Computed values

| compound | symmetry | theory | result |
|---|---|---|---|
| Cs2K2ZrSe4 | C222 | GAM | cell volume V (18 atoms) 924.3 Å³ |
| InGaAlP3 | #156 | DFT-PBE | cell volume V 136.2 Å³; number of formula units Z 1; volume per atom 22.69 Å³ |
| NbInF3 | #221 | r²SCAN-L | cell volume V (Z = 1) 79.59 Å³ |
| Li6CTe | P-6m2 | DFT (r2SCAN) | cell volume V 122.4 Å³; number of atoms in the cell 8; volume per atom 15.30 Å³ |